Computed values

1. Co2Na3S4 (Cm, #8): r2SCAN cell volume (Z = 2) 390.1 Å³, volume per atom 21.67 Å³